According to SG4, trigonal Fr2HfF6 (#164) has a unit cell volume (9 atoms) of 187.4 Å³ and a volume per atom of 20.82 Å³.